Calculations on Dy2FeCo3 (space group R-3m) with r²SCAN (remark: 4f moments left out) yield a maximum local magnetic moment of 2.63 μB, a μ_0M of 0.63 T, an absolute spin polarisation at the Fermi level of 54 % and a min(E_non-FM) − E_FM of 57 meV per magnetic atom.
Calculations on triclinic Nb2O2BrF5 (space group P-1) with rev-vdW-DF2 yield a calculated isolated monolayer bandgap of 1.51 eV.
With HSE, we obtain for a C-for-Bi substitution (C(Bi)) in monoclinic ordered Ca3BiAs0.5P0.5 (space group P2_1/c) a (3+/2+) level relative to the valence band maximum of 0.05 eV, a (3+/2+) level's depth below the conduction band minimum of 1.32 eV, a (0/-) level relative to the valence band maximum of 0.84 eV and a (0/-) level's depth below the conduction band minimum of 0.53 eV.
Calculations on the AlInP2 (100) [zincblende (110)]/BeSe (100) interface with r2SCAN+rVV10 yield an interface separation energy of 0.70 J/m², a shortest nearest-neighbor distance across the interface of 2.07 angstrom and an interfacial dipole of -0.80 eV.
Calculations on monoclinic YSb3Se6 (space group P2_1/m) with r2SCAN+rVV10 yield an electric field gradient V_zz at Y of 1.27 ×10²¹ V/m² and an Y-site field-gradient asymmetry parameter of 0.80.
With r2SCAN+rVV10, we obtain for K3Bi2TiTe6 (space group C2/m) a distance between the nearest titanium and tellurium atoms of 2.88 angstrom, a distance between the nearest bismuth and tellurium atoms of 3.12 angstrom and a distance between the nearest potassium and tellurium atoms of 3.44 angstrom.
Calculations on Cd2SeS (space group P3m1) with r2SCAN+D4 yield a ρ_calc of 5.21 g/cc and a formation energy ΔE_cp relative to the most competing phases of 8 meV per atom.
With r²SCAN, we obtain for orthorhombic potassium zirconium fluoride (K2ZrF6) (space group Cmcm) (remark: has imaginary modes) an electronic dielectric constant of 2.25, a refractive index of 1.50, a birefringence δ of 0.022, a sub-bandgap reflectance of 0.040, an electronic polarizability of 9.09 Å³ per formula unit and a highest polar longitudinal optical phonon frequency of 564 cm-1. As measured, K2ZrF6 (monoclinic, C2/c) has a refractive index of 1.455 (at 589 nm).